Calculated properties

With DFT-r2SCAN, we obtain for GeS2 in P21 a cell volume V of 304.1 Å³ and a number of atoms in the cell of 12.
Calculations on BaSrHfTiO6 in Pmmm with DFT-r2SCAN yield a unit cell volume (10 atoms) of 132.5 Å³.
Calculations on beta-PbF2 with DFT-PBEsol yield a volume of the conventional unit cell (Z = 4) of 204.5 Å³ and a volume per atom of 17.04 Å³.
With DFT-r2SCAN, we obtain for BaCa2LaAg4 in R-3m a cell volume (hexagonal axes, 24 atoms) of 676.8 Å³.
With r2SCAN+rVV10, we obtain for cubic perovskite RbCaBr3 a conventional cell volume (5 atoms) of 178.4 Å³.
Calculations on MoZr2TiSi8 in Amm2 with DFT-PBEsol yield a unit cell volume (Z = 2) of 361.6 Å³.
With r2SCAN+rVV10, we obtain for AgInTe2 in Pna21 a volume of the conventional unit cell of 535.7 Å³ and a number of formula units Z of 4.
With PET-MAD-S 1.6 (machine-learned potential), we obtain for Mg2La2ZnCdIn2 in P-4m2 a volume of the conventional unit cell of 198.7 Å³ and a number of formula units Z of 1.
Calculations on SrAu6Ge3 in R3 with DFT-r2SCAN yield a unit cell volume (hexagonal axes, Z = 3) of 646.2 Å³.
Calculations on CsRb2Ag3Bi2 in R-3m with DFT-r2SCAN yield a unit-cell volume (hexagonal axes, Z = 3) of 867.4 Å³ and a volume per atom of 36.14 Å³.
Calculations on ThIF3 in Pnma with r2SCAN+rVV10 yield a unit cell volume (20 atoms) of 371.2 Å³.
With PET-OMat-S (machine-learned potential), we obtain for BaAgSi6 in P4/mmm a cell volume V (Z = 1) of 159.0 Å³.
Calculations on CoSc2VN4 in P-1 with DFT-r2SCAN yield a cell volume V of 158.2 Å³ and a number of atoms in the cell of 16.
Calculations on CsRh2P2 in I4/mmm with r2SCAN+rVV10 yield a volume of the unit cell of 218.6 Å³ and a number of atoms in the cell of 10.
Calculations on Lu3TaO7 in P-1 with r2SCANh yield a conventional cell volume (44 atoms) of 555.7 Å³ and a volume per atom of 12.63 Å³.
Calculations on HfPtGe2 in Pmn21 with PET-MAD-S 1.6 (machine-learned potential) yield a unit cell volume of 144.1 Å³ and a number of formula units Z of 2.